Ba2 In1 S5 Sc1 [No. 36] was studied in r2SCAN+rVV10, where its vibrational entropy (50 K) equals 36.0 J/(mol K), its vibrational entropy (100 K) equals 105.3 J/(mol K), its vibrational entropy (200 K) equals 220.5 J/(mol K), its vibrational entropy (298 K) equals 300.6 J/(mol K), its vibrational entropy (600 K) equals 450.9 J/(mol K) and its vibrational entropy (1000 K) equals 564.3 J/(mol K). Ca4PdAu [C2/c] was studied in r2SCAN, where its energy above hull equals 18 meV/atom, its cohesive energy equals 3.22 eV/atom, its states at Fermi level equals 0.53 per eV per atom, its unenhanced Sommerfeld coefficient equals 7.50 mJ/(mol K²), its density equals 4.37 g/cm³ and its formation energy with spin-orbit coupling equals -0.583 eV/atom. Within r2SCAN+rVV10, Ba1 K4 S8 V2 [No. 72] is found to have an isochoric heat capacity (50 K) of 134 J/(mol K), an isochoric heat capacity (100 K) of 236 J/(mol K), an isochoric heat capacity (200 K) of 312 J/(mol K), an isochoric heat capacity (298 K) of 340 J/(mol K), an isochoric heat capacity (600 K) of 364 J/(mol K) and an isochoric heat capacity (1000 K) of 370 J/(mol K). Ge1 K4 O4 [No. 2] was studied in r2SCAN, where its vibrational entropy (50 K) equals 27.9 J/(mol K), its vibrational entropy (100 K) equals 86.4 J/(mol K), its vibrational entropy (200 K) equals 184.5 J/(mol K), its vibrational entropy (298 K) equals 256.5 J/(mol K), its vibrational entropy (600 K) equals 399.6 J/(mol K) and its vibrational entropy (1000 K) equals 510.3 J/(mol K). Cu1 In1 Se3 Ti1 [No. 63] was studied in r2SCAN, where its energy above hull equals 87 meV/atom, its cohesive energy equals 3.88 eV/atom, its states at Fermi level equals 0.09 per eV per atom, its unenhanced Sommerfeld coefficient equals 1.20 mJ/(mol K²) and its density equals 5.93 g/cm³. Ge2 In1 Li1 Sr2 [No. 62] was studied in r2SCAN, where its energy above hull equals 0.0 meV/atom, its cohesive energy equals 3.20 eV/atom, its states at Fermi level equals 0.009 per eV per atom, its unenhanced Sommerfeld coefficient equals 0.12 mJ/(mol K²) and its density equals 4.85 g/cm³. In1 Ru5 Sc4 [No. 123] was studied in r2SCAN, where its energy above hull equals 56 meV/atom, its cohesive energy equals 5.45 eV/atom, its states at Fermi level equals 0.82 per eV per atom, its unenhanced Sommerfeld coefficient equals 19.4 mJ/(mol K²) and its density equals 8.13 g/cm³. Ir1 Si3 Sr1 [No. 107] was studied in r2SCAN, where its energy above hull equals 0.0 meV/atom, its cohesive energy equals 5.23 eV/atom, its states at Fermi level equals 0.35 per eV per atom, its unenhanced Sommerfeld coefficient equals 4.10 mJ/(mol K²), its density equals 6.63 g/cm³ and its formation energy with spin-orbit coupling equals -0.640 eV/atom. As4 Ni1 Pd3 Ti1 Zr2 [No. 6] was studied in r2SCAN, where its energy above hull equals 28 meV/atom, its cohesive energy equals 4.89 eV/atom, its states at Fermi level equals 0.14 per eV per atom, its unenhanced Sommerfeld coefficient equals 3.6 mJ/(mol K²) and its density equals 7.93 g/cm³. Within r2SCAN, ordered RhGe0.5Si0.5 [No. 11] is found to have an energy above hull of 6 meV/atom, a cohesive energy of 5.56 eV/atom, a states at Fermi level of 0.41 per eV per atom, an unenhanced Sommerfeld coefficient of 1.94 mJ/(mol K²) and a density of 8.86 g/cm³. B1 Ga7 N8 [No. 8] was studied in r2SCAN, where its vibrational entropy (50 K) equals 8 J/(mol K), its vibrational entropy (100 K) equals 45 J/(mol K), its vibrational entropy (200 K) equals 142 J/(mol K), its vibrational entropy (298 K) equals 235 J/(mol K), its vibrational entropy (600 K) equals 458 J/(mol K) and its vibrational entropy (1000 K) equals 646 J/(mol K). Within r2SCAN+rVV10, Ba6 N1 O1 P2 [No. 12] is found to have an energy above hull of 70 meV/atom, a cohesive energy of 4.14 eV/atom, a states at Fermi level of 0.36 per eV per atom, an unenhanced Sommerfeld coefficient of 8.4 mJ/(mol K²) and a density of 5.17 g/cm³. Within r2SCAN, Co2 Mg1 Nb1 [No. 123] is found to have an energy above hull of 32 meV/atom, a cohesive energy of 4.43 eV/atom, a states at Fermi level of 0.42 per eV per atom, an unenhanced Sommerfeld coefficient of 4.00 mJ/(mol K²) and a density of 6.64 g/cm³. Within PBEsol+DMFT, the (010) surface plane of Co1 Fe1 Si1 [No. 62] (3.7 Å slab) is found to have an electronic heat capacity coefficient γ of 73.86 mJ/(mol K²). Within r2SCAN+rVV10, MnSnSe4 [P2/m] is found to have a vibrational entropy (50 K) of 27.0 J/(mol K), a vibrational entropy (100 K) of 79.8 J/(mol K), a vibrational entropy (200 K) of 163.2 J/(mol K), a vibrational entropy (298 K) of 219.0 J/(mol K), a vibrational entropy (600 K) of 321.0 J/(mol K) and a vibrational entropy (1000 K) of 396.6 J/(mol K). Within r2SCAN, Pd6 Pt1 Sc2 [No. 69] is found to have an energy above hull of 78 meV/atom, a cohesive energy of 5.00 eV/atom, a states at Fermi level of 0.43 per eV per atom, an unenhanced Sommerfeld coefficient of 9.09 mJ/(mol K²), a density of 10.77 g/cm³ and a formation energy with spin-orbit coupling of -0.733 eV/atom. Ir1 Ru1 Si2 Y1 [No. 119] was studied in r2SCAN, where its energy above hull equals 0.0 meV/atom, its cohesive energy equals 6.49 eV/atom, its states at Fermi level equals 0.30 per eV per atom, its unenhanced Sommerfeld coefficient equals 3.55 mJ/(mol K²), its density equals 8.85 g/cm³ and its formation energy with spin-orbit coupling equals -1.103 eV/atom. CaB12H12 [C2/c] was studied in r2SCAN, where its vibrational entropy (50 K) equals 20 J/(mol K), its vibrational entropy (100 K) equals 50 J/(mol K), its vibrational entropy (200 K) equals 108 J/(mol K), its vibrational entropy (298 K) equals 175 J/(mol K), its vibrational entropy (600 K) equals 398 J/(mol K) and its vibrational entropy (1000 K) equals 632 J/(mol K). Within r2SCAN+U, O5 V3 [No. 2] is found to have a vibrational entropy (50 K) of 3.2 J/(mol K), a vibrational entropy (100 K) of 19.2 J/(mol K), a vibrational entropy (200 K) of 71.2 J/(mol K), a vibrational entropy (298 K) of 123.2 J/(mol K), a vibrational entropy (600 K) of 240.8 J/(mol K) and a vibrational entropy (1000 K) of 337.6 J/(mol K). As measured, O5 V3 (P2/c) has a standard entropy of 163 J/(mol K) (298 K). Ge1 La1 Pd1 [No. 187] was studied in r2SCAN, where its energy above hull equals 19 meV/atom, its cohesive energy equals 4.97 eV/atom, its states at Fermi level equals 0.66 per eV per atom, its unenhanced Sommerfeld coefficient equals 4.68 mJ/(mol K²) and its density equals 7.75 g/cm³. Within r2SCAN+rVV10, Ba5 P1 Rh1 [No. 11] is found to have an energy above hull of 64 meV/atom, a cohesive energy of 3.43 eV/atom, a states at Fermi level of 0.43 per eV per atom, an unenhanced Sommerfeld coefficient of 7.14 mJ/(mol K²) and a density of 4.36 g/cm³. Au15 Ca2 In2 [No. 166] was studied in r2SCAN, where its energy above hull equals 44 meV/atom, its cohesive energy equals 3.47 eV/atom, its states at Fermi level equals 0.37 per eV per atom, its unenhanced Sommerfeld coefficient equals 16.3 mJ/(mol K²), its density equals 14.21 g/cm³ and its formation energy with spin-orbit coupling equals -0.305 eV/atom. C2 Si2 U3 [No. 139] was studied in r2SCAN, where its energy above hull equals 0.0 meV/atom, its cohesive energy equals 6.25 eV/atom, its states at Fermi level equals 0.55 per eV per atom, its unenhanced Sommerfeld coefficient equals 9.10 mJ/(mol K²), its density equals 11.07 g/cm³ and its formation energy with spin-orbit coupling equals -0.426 eV/atom. Within r2SCAN, Pd3 Pt3 Rh2 [No. 47] is found to have an energy above hull of 49 meV/atom, a cohesive energy of 5.01 eV/atom, a states at Fermi level of 1.32 per eV per atom, an unenhanced Sommerfeld coefficient of 24.96 mJ/(mol K²), a density of 15.54 g/cm³ and a formation energy with spin-orbit coupling of 0.009 eV/atom. S3 V2 [No. 2] was studied in r2SCAN, where its isochoric heat capacity (50 K) equals 17.0 J/(mol K), its isochoric heat capacity (100 K) equals 53.5 J/(mol K), its isochoric heat capacity (200 K) equals 96.0 J/(mol K), its isochoric heat capacity (298 K) equals 110.0 J/(mol K), its isochoric heat capacity (600 K) equals 121.0 J/(mol K) and its isochoric heat capacity (1000 K) equals 123.5 J/(mol K). Bi2 Mn1 O6 Zn1 [No. 146] was studied in r2SCAN+U, where its vibrational entropy (50 K) equals 24 J/(mol K), its vibrational entropy (100 K) equals 70 J/(mol K), its vibrational entropy (200 K) equals 159 J/(mol K), its vibrational entropy (298 K) equals 234 J/(mol K), its vibrational entropy (600 K) equals 389 J/(mol K) and its vibrational entropy (1000 K) equals 512 J/(mol K). Within r2SCAN, Ge2 Ni9 S2 [No. 119] is found to have an energy above hull of 15 meV/atom, a cohesive energy of 4.57 eV/atom, a states at Fermi level of 0.55 per eV per atom, an unenhanced Sommerfeld coefficient of 16.8 mJ/(mol K²) and a density of 7.89 g/cm³. Within r2SCAN+rVV10, amorphous Ta71Zr18Al6Si5 oxide (remark: a learned potential made the glass) is found to have a vibrational entropy at 300 K of 2.36 k_B per atom and a zero-point energy of 73.5 meV/atom. Ge3 La1 Pt6 Si1 [No. 187] was studied in r2SCAN, where its energy above hull equals 67 meV/atom, its cohesive energy equals 5.69 eV/atom, its states at Fermi level equals 0.24 per eV per atom, its unenhanced Sommerfeld coefficient equals 6.3 mJ/(mol K²), its density equals 14.1 g/cm³ and its formation energy with spin-orbit coupling equals -0.713 eV/atom. Within r2SCAN, harmonic, ZnTa2O6 [R3] is found to have a ratio of the lowest phonon gap's upper edge to its lower (1 if there is no gap) by r2SCAN of 1.03, a zero-point energy by r2SCAN of 66.0 meV per atom and a vibrational entropy at 298 K by r2SCAN of 185.4 J/(mol K). Within r2SCAN+rVV10, Bi1 La5 S4 [No. 12] is found to have an energy above hull of 59 meV/atom, a cohesive energy of 5.77 eV/atom, a states at Fermi level of 0.53 per eV per atom, an unenhanced Sommerfeld coefficient of 12.5 mJ/(mol K²), a density of 6.27 g/cm³ and a formation energy with spin-orbit coupling of -2.174 eV/atom. Within r2SCAN, Ba5 Bi3 O11 [No. 38] is found to have an energy above hull of 75 meV/atom, a cohesive energy of 4.64 eV/atom, a states at Fermi level of 0.03 per eV per atom, an unenhanced Sommerfeld coefficient of 1.1 mJ/(mol K²), a density of 7.05 g/cm³ and a formation energy with spin-orbit coupling of -2.029 eV/atom.